Computed values

| Formula | Symmetry | System | Theory | Remark | Result |
|---|---|---|---|---|---|
| hexagonal MgNi6P4 | P-6m2, hexagonal | - | r²SCAN | - | mean Bader basin volume V_Bader of Mg 5.4 Å^3; mean Bader basin volume V_Bader of Ni 10.6 Å^3; mean Bader basin volume V_Bader of P 15.2 Å^3 |
| rhombohedral AcCd2BiO6 | R3, rhombohedral | R3 ordering, 62% unlike pairs | MACE-MPA-0 (machine-learned potential) | - | relative energy vs. the R3 ordering with 71% heteroatomic pairs 7.367 meV/atom |
| rhombohedral GaAl2B2Sb5 | R3m, rhombohedral | under 2 GPa pressure | HSE06 | - | calculated Eg (direct) 0.228 eV |
| WO3 | P4/nmm | - | r²SCAN | - | mean Bader basin volume V_Bader of W 8.9 Å^3; mean Bader basin volume V_Bader of O 14.9 Å^3 |
| Na3SbO3 | I-43m | Te on Sb's site, in the growth that favours it most | r²SCAN with HSE06 band edges | - | defect formation energy of the +1 charge state for EF at the valence band edge -0.15 eV; defect formation energy of the 0 charge state for EF at the valence band edge 2.56 eV; defect formation energy of the -1 charge state for EF at the valence band edge 6.09 eV; defect formation energy of the -2 charge state for EF at the valence band edge 10.18 eV; defect formation energy of the -3 charge state for EF at the valence band edge 14.88 eV |
| orthorhombic CaGa2Se4 | Fddd, orthorhombic | gallium vacancy, Wyckoff position 32h (0.08, 0.3, 0.25) | r²SCAN with HSE06 band edges | further charges may be stable | number of unpaired electrons in the +2 charge state 1; number of unpaired electrons in the +1 charge state 0.00; number of unpaired electrons in the -1 charge state 0.00; number of unpaired electrons in the -2 charge state 1; number of unpaired electrons in the -3 charge state 0.00 |
| a-ZnO-In2O3-GeO2-Ga2O3 (16.9 mol% GeO2, 9.6 mol% In2O3 and 3.4 mol% Ga2O3, balance ZnO) | - | - | r²SCAN+rVV10 | a learned potential made the glass | mass density 5.67 g/cm³ |
| monoclinic BaMoO3(SeO3) | P21/c, monoclinic | - | r²SCAN | - | position of the strongest infrared absorption band 668 cm-1; integrated IR intensity (strongest peak) 1159 km/mol; ΣI_IR 6438 km/mol; ωLO,max 919 cm-1 |
| hexagonal ScCuGe | P-62m, hexagonal | n-type carriers | r²SCAN + spin-orbit coupling | The undoped crystal's own electrons and holes change the coefficient by 10 μV/K or more up to 10²¹ per cm³ at 300 K, up to 10²¹ at 600 K and up to 10²¹ at 900 K, and the second set's often at heavier doping and lower temperature too. Those values hang on the overlap, and on giving electrons and holes the same relaxation time. r2SCAN can close a real gap. HSE06 gives these bands no gap | thermopower S with 1e+18 carriers/cm³ at room temperature -13 μV K⁻¹; thermopower S with 1e+19 carriers/cm³ at room temperature -13 μV K⁻¹; thermopower S with 1e+20 carriers/cm³ at room temperature -12 μV K⁻¹; thermopower S with 1e+21 carriers/cm³ at room temperature -4 μV K⁻¹ |
| orthorhombic EuCO3 | Pnma, orthorhombic | - | r²SCAN | - | spin splitting between the valence band edges 4.59 eV; CBM offset between the two spin channels 0.18 eV |
| cubic Li2AgIn | F-43m, cubic | - | r²SCAN | - | Drude plasma energy ħΩ_p 7.56 eV; rms Fermi velocity ⟨v_F²⟩^(1/2) 11.2 ×10⁵ m/s; ρλ 9.78 ×10⁻¹⁶ Ω m² |
| half-Heusler TiPtSn | - | - | r²SCAN | - | ωLO,max 239 cm-1 |
| silver aluminum selenide (110) on a cadmium germanium arsenide (110) substrate | - | - | r²SCAN+rVV10 | - | work of separation per unit interface area 1.16 J/m²; minimum distance across the interface 2.42 Å; interface dipole Δ 0.22 eV |
| orthorhombic CuSb2 | Pnnm, orthorhombic | - | r²SCAN | - | L* 89; CIELAB a* (+ red, − green) 0.00; CIELAB yellow-blue coordinate b* 2; C* value in CIELAB color space 2 |
| cubic Mo3NiPtN | P213, cubic | - | r²SCAN | - | modulus of rigidity (G) 148 GPa; Young's modulus E 383 GPa; Poisson ratio 0.29; ρ 12.1 g/cm³; modulus of hydrostatic compression 305 GPa; universal anisotropy 0.03 |
| monoclinic Na2UGeTe4 | P2/m, monoclinic | - | r²SCAN+rVV10 | - | electron band mass 4.80 m0 |
| Ti2TaB | Cmcm | - | r²SCAN | - | Ta quadrupolar coupling constant CQ (absolute value) 1836 MHz; highest NQR transition frequency for Ta 354 MHz; principal EFG component Vzz at the B site 0.32 ×10²¹ V/m²; asymmetry parameter η of the B EFG tensor 0.82; B quadrupolar coupling constant CQ (absolute value) 0.312 MHz; highest NQR transition frequency for B 0.173 MHz |
| monoclinic Ce6Ru2Pb | C2/m, monoclinic | - | r²SCAN | - | density of states at the Fermi level with spin-orbit coupling 1.73 per eV per atom |
| scandium monosilicide (010) on a rhombohedral gallium oxide (10-11) substrate | - | - | r²SCAN+rVV10 | - | minimum interfacial distance 1.98 Å; interface dipole Δ -2.30 eV |
| orthorhombic CuSeO3 | Pbca, orthorhombic | - | r²SCAN | - | bulk elastic modulus 63 GPa |
| CdGaSbS | R3m | Mg on Ga's site, in the growth that favours it most | r²SCAN+rVV10 with HSE06 band edges | - | ΔHf (EF = E_VBM + Eg/2) 1.57 eV |
| tetragonal LaIr2GaP | P4/nmm, tetragonal | - | r²SCAN | - | bare conduction-electron plasma energy Ep 4.20 eV; smallest principal value of unscreened ħω_p 3.60 eV; lowest-energy plasmon 16.41 eV; opaque-surface solar absorptance α_sol 48 %; VLT (10 nm film) 30 %; width of the photon-energy range with hyperbolic dispersion 0.00 eV |
| CsFeMo2O8 | P-3 | at 300 K | r²SCAN+U | - | volumetric specific heat at constant volume 1.72 MJ/(m³ K) |
| monoclinic Sr2BiOsO6 | C2/m, monoclinic | - | r²SCAN | - | heat of formation -2.0 eV per atom |